When ZnPt2Sc3 (space group P-3m1) is calculated with DFT-r2SCAN, the ε2 at 3 eV excluding the intraband (Drude) term is 6.0 and the ε2 at 5 eV excluding the intraband (Drude) term is 11.